First-principles data

r2SCAN gives Mn2FeBe3 [R-3m] a total magnetization of 0.00 μB per formula unit.
PBE gives CuAu-type NiPt a total magnetization of 1.02 μB per formula unit.
r2SCAN+rVV10 predicts that Sr4Bi6O19 [I23] has a total magnetization of 0.00 μB per formula unit.
r2SCAN predicts that TlBaCu4Se4 [Cmmm] has a total magnetization of 0.00 μB per formula unit.